Q: What does HSE06+SOC give for holes in WGe2 (space group I4/mmm)?
A: The thermopower S with 1e+18 carriers/cm³ at 900 K is -19 μV/K, the thermopower S with 1e+19 carriers/cm³ at 900 K is -18 μV/K, the thermopower S with 1e+20 carriers/cm³ at 900 K is -15 μV/K and the thermopower S with 1e+21 carriers/cm³ at 900 K is 14 μV/K.

Task: estimate the HSE06+SOC result for conduction electrons in HfZnN2 (space group P3m1, No. 156).
Answer: thermopower S with 1e+18 carriers/cm³ at 900 K -818 μV/K, thermopower S with 1e+19 carriers/cm³ at 900 K -619 μV/K, thermopower S with 1e+20 carriers/cm³ at 900 K -421 μV/K and thermopower S with 1e+21 carriers/cm³ at 900 K -224 μV/K

Q: What does r2SCAN+SOC give for hole-type charge carriers in TeSe3O9 (space group Cc, No. 9) (remark: The holes are so heavy that they may hop rather than move in bands, which the calculation assumes)?
A: The thermopower S with 1e+18 carriers/cm³ at 900 K is 815 μV/K, the thermopower S with 1e+19 carriers/cm³ at 900 K is 617 μV/K, the thermopower S with 1e+20 carriers/cm³ at 900 K is 418 μV/K and the thermopower S with 1e+21 carriers/cm³ at 900 K is 218 μV/K.

Task: estimate the r2SCAN+SOC result for hole-type charge carriers in fergusonite erbium orthoniobate.
Answer: thermopower S with 1e+18 carriers/cm³ at 900 K 810 μV/K, thermopower S with 1e+19 carriers/cm³ at 900 K 612 μV/K, thermopower S with 1e+20 carriers/cm³ at 900 K 414 μV/K and thermopower S with 1e+21 carriers/cm³ at 900 K 226 μV/K

Q: What does r2SCAN+SOC give for conduction electrons in K2B2S7 (space group C2/c, No. 15)?
A: The thermopower S with 1e+18 carriers/cm³ at 900 K is -737 μV/K, the thermopower S with 1e+19 carriers/cm³ at 900 K is -538 μV/K, the thermopower S with 1e+20 carriers/cm³ at 900 K is -340 μV/K and the thermopower S with 1e+21 carriers/cm³ at 900 K is -144 μV/K.

Q: What does r2SCAN+SOC give for hole-type charge carriers in ordered In0.75Al0.25Sb (space group I-42m, No. 121) (remark: The undoped crystal's own electrons and holes change the coefficient by 10 μV/K or more up to 10¹⁸ per cm³ at 600 K and up to 10¹⁹ at 900 K, and the second set's often at heavier doping and lower temperature too. Those values, of which some even have their sign reversed, hang on the gap, and on giving electrons and holes the same relaxation time. r2SCAN usually makes a gap too narrow. HSE06 gives these bands a gap of 0.64 eV)?
A: The thermopower S with 1e+18 carriers/cm³ at 900 K is -34 μV/K, the thermopower S with 1e+19 carriers/cm³ at 900 K is 344 μV/K, the thermopower S with 1e+20 carriers/cm³ at 900 K is 193 μV/K and the thermopower S with 1e+21 carriers/cm³ at 900 K is 79 μV/K.

Task: estimate the r2SCAN+SOC result for conduction electrons in Bi2ZnCa2 (space group Cmc21, No. 36) (remark: The undoped crystal's own electrons and holes change the coefficient by 10 μV/K or more up to 10²⁰ per cm³ at 300 K, up to 10²⁰ at 600 K and up to 10²⁰ at 900 K, and the second set's often at heavier doping and lower temperature too. Those values hang on the overlap, and on giving electrons and holes the same relaxation time. r2SCAN can close a real gap. HSE06 gives these bands no gap).
Answer: thermopower S with 1e+18 carriers/cm³ at 900 K -22 μV/K, thermopower S with 1e+19 carriers/cm³ at 900 K -29 μV/K, thermopower S with 1e+20 carriers/cm³ at 900 K -79 μV/K and thermopower S with 1e+21 carriers/cm³ at 900 K -67 μV/K

Task: estimate the r2SCAN+SOC result for hole-type charge carriers in BeY2O4 (space group Pnma, No. 62).
Answer: thermopower S with 1e+18 carriers/cm³ at 900 K 803 μV/K, thermopower S with 1e+19 carriers/cm³ at 900 K 605 μV/K, thermopower S with 1e+20 carriers/cm³ at 900 K 407 μV/K and thermopower S with 1e+21 carriers/cm³ at 900 K 218 μV/K